DFT (PBEsol) run on rhombohedral Ga₆AlP₃As₄ (R3m) finished: unit-cell volume (hexagonal axes, 42 atoms) = 905.7 Å³, volume per atom = 21.57 Å³
PET-OMAD-S (machine-learned potential) run on monoclinic Ba-Au-In compound Ba₃Au₄In₂ (C2/m) finished: cell volume (18 atoms) = 507.2 Å³
r2SCAN meta-GGA run on rock-salt BaTe (Fm-3m) finished: conventional cell volume = 352.4 Å³, number of atoms in the cell = 8
mBEEF run on tetragonal Ti-Nb-In compound TiNbIn (I4mm) finished: unit-cell volume (6 atoms) = 111.2 Å³, volume per atom = 18.53 Å³
r²SCAN+SOC run on tetragonal hafnium gallium silicide Hf₄GaSi (I422) finished: unit-cell volume (Z = 2) = 228.4 Å³
DFT (PBEsol) run on B5PAs2Sb2 (Imm2) finished: conventional cell volume (20 atoms) = 296.3 Å³, volume per atom = 14.81 Å³
r²SCAN+D3(BJ) run on tetragonal Pd-Pt-Al-In compound Pd₄Pt₂AlIn (I4/mmm) finished: unit cell volume = 241.4 Å³, number of formula units Z = 2
r²SCAN+rVV10 run on orthorhombic ordered Ba₀.₅Sr₀.₅Au₂ (Immm) finished: volume of the conventional unit cell (12 atoms) = 315.0 Å³
r²SCAN+U run on tetragonal silver nickel palladium fluoride AgNiPdF₆ (P4₂nm) finished: volume of the unit cell (18 atoms) = 236.7 Å³
MS-PBEl run on hexagonal La-Ni-Al compound LaNiAl (P6̄m2) finished: unit cell volume = 65.48 Å³, number of atoms in the cell = 3
PW91 run on Cs5RbBr6 (P2/m) finished: volume of the unit cell = 483.4 Å³, number of formula units Z = 1, volume per atom = 40.29 Å³
DFT (PBEsol) run on monoclinic Sc-Co-Cd compound ScCo₂Cd (C2/m) finished: unit cell volume = 113.5 Å³, number of atoms in the cell = 8
r2SCAN meta-GGA run on rhombohedral lanthanum platinum silicide LaPt₂Si (R3̄m) finished: conventional cell volume (hexagonal axes, Z = 3) = 243.9 Å³
r²SCAN+rVV10 run on Nb5CoRu5Pt (Imm2) finished: unit cell volume = 363.3 Å³, number of formula units Z = 2
r2SCAN meta-GGA run on monoclinic ordered Cd₀.₆Zn₀.₄Se₀.₆Te₀.₂S₀.₂ (Cm) finished: unit cell volume = 532.0 Å³, number of atoms in the cell = 20
r²SCAN+rVV10 run on TiPd2O6 (P-31m) finished: cell volume = 92.26 Å³, number of formula units Z = 1